According to DFT-r2SCAN, Cs2Li3GaO4 [Ibam] has a unit cell volume of 594.4 Å³ and a number of formula units Z of 4.
At the AM05 level, PbZnSe2 [R-3m] shows a unit cell volume (hexagonal axes, 12 atoms) of 283.1 Å³.
At the PET-OMat-S (machine-learned potential) level, half-Heusler HfCoBi shows a unit cell volume of 238.0 Å³ and a number of formula units Z of 4.
At the MACE-MPA-0 (machine-learned potential) level, CoPtCu5 [R3m] shows a unit cell volume (hexagonal axes, 21 atoms) of 264.8 Å³ and a volume per atom of 12.61 Å³.
At the MS-B86bl level, MgLaCu2 [P63/mmc] shows a unit cell volume (Z = 2) of 167.2 Å³.
At the DFT-r2SCAN level, Hf2V4Ga3N3 [C2/c] shows a unit cell volume of 612.5 Å³, a number of formula units Z of 4 and a volume per atom of 12.76 Å³.
According to MACE-MPA-0 (machine-learned potential), Mg3Zn3S2Se2Te2 [C2] has a unit cell volume of 630.9 Å³, a number of formula units Z of 2 and a volume per atom of 26.29 Å³.
At the r2SCAN+rVV10 level, tantalum trialuminide [P4/mmm] shows a unit cell volume of 65.34 Å³, a number of atoms in the cell of 4 and a volume per atom of 16.34 Å³.
At the BEEF-vdW level, delafossite silver aluminate [R-3m] shows a unit cell volume (hexagonal axes) of 138.4 Å³ and a number of formula units Z of 3.
At the DFT-PBEsol level, RbRhSe2 [R3m] shows a unit cell volume (hexagonal axes, 12 atoms) of 281.8 Å³.
According to DFT-r2SCAN, Pd3AgCu3AuIn4 [P3m1] has a unit cell volume (Z = 1) of 199.6 Å³.
According to DFT-HSE06, GaN [R3m] has a unit cell volume (hexagonal axes, 30 atoms) of 341.2 Å³ and a volume per atom of 11.37 Å³.
According to DFT (LDA), ordered Ge0.5Si2.5N4 [I-4] has a unit cell volume of 273.5 Å³ and a number of atoms in the cell of 28.
According to DFT-r2SCAN, PdAu2 [C2/m] has a unit cell volume (12 atoms) of 199.2 Å³.
According to DFT-r2SCAN, GeO2 [I-43m] has a unit cell volume of 720.4 Å³, a number of formula units Z of 12 and a volume per atom of 20.01 Å³.
According to SevenNet-0 (machine-learned potential), BaPdAlSi2 [I-4m2] has a unit cell volume of 205.9 Å³ and a number of formula units Z of 2.